First-principles data

crystal	space group	functional	remark	result
Pb3 Pt5	Cmmm, No. 65	GGA-PBEsol	-	softest optical mode frequency at q = 0 (negative if unstable) -38.41 cm^-1
an amorphous solid of 69.1% In2O3, 14.1% SnO2, 16.7% ZnO by moles	-	r²SCAN+rVV10	a learned potential made the glass; this method failed its lab check; its conductivities tend to be low	AF thermal conductivity at 100 K 0.453 W/(m K); AF thermal conductivity at 150 K 0.595 W/(m K); AF thermal conductivity at 200 K 0.693 W/(m K); AF thermal conductivity at 250 K 0.759 W/(m K); AF thermal conductivity at 400 K 0.858 W/(m K); AF thermal conductivity at 500 K 0.887 W/(m K)